cubic NaLi2Ge (Fm-3m) / DFT-r2SCAN / ratio of the two largest principal plasma energies (smaller/larger) 1
rhombohedral ordered Sn0.2Ge0.8Te (R3m) / r2SCAN+rVV10 / computed minimum direct band gap 0.61 eV
Sr impurity in a 10 nm Ga17In19N36 layer / HSE06 multiphonon and radiative capture coefficients in Shockley-Read-Hall statistics / log10 SRH carrier lifetime -9.05 s
MoSe2: monolayer MoSe2 with 1 F, 2 Mo, 1 O and 2 H added, structure 2dece2 / PBEsol / E_rel (start = 0) -4.23 eV
ZnF2 (Pbcn), temperature: 300 / Boltzmann equation in r2SCAN / r2SCAN direction-averaged lattice thermal conductivity κ_L at room temperature 5.22 W/(m K)
GdNiC2 (Amm2) / DFT (LDA) / E_form -0.40 eV per atom
rhombohedral BiGeI (R-3m) / rev-vdW-DF2 / magnetic moment 0.00 μB per atom
hexagonal Ti2GeN (P63/mmc) / DFT-r2SCAN / crystal density 5.90 g cm⁻³ / electronic DOS g(E_F) 0.49 per eV per atom
orthorhombic Cu3Te2Se (Pmmn) / r2SCAN+rVV10 / crystal density 6.83 g cm⁻³ / energy relative to competing phases 13 meV per atom / cohesion energy 3.45 eV per atom / electronic DOS g(E_F) 0.33 per eV per atom
hexagonal La3PdAl3Ge2 (P-62m) / DFT-PBE / atomic volume 22.9 Å^3/atom
tetragonal GdCoP2 (P4/nmm) / DFT-r2SCAN (remark: the magnetic order is undecided) / maximum magnetic moment on an individual atom 6.99 μ_B / net magnetization 1.33 T / abs(P(E_F)) 20 % / energy by which FM order is favored over the best competing order 0.0 meV per magnetic atom
tetragonal LaPbTe2 (P4/mmm) / DFT-HSE06 / computed VBM–CBM gap 0.00 eV
tetragonal LiCo2O4 (I41/amd) / DFT-HSE06 / computed minimum direct band gap 2.39 eV / crystal density 5.01 g cm⁻³
orthorhombic NaInTe2 (Ibam) / r2SCAN+rVV10 / magnetic moment 0.00 μB per atom
RbTlGeTe4 (I-4) / DFT-r2SCAN / atomic volume 40.9 Å^3/atom
monoclinic LiSr2Be(B2O5)(BO3) (P21/c) / DFT-r2SCAN / magnetic moment 0.00 μB per atom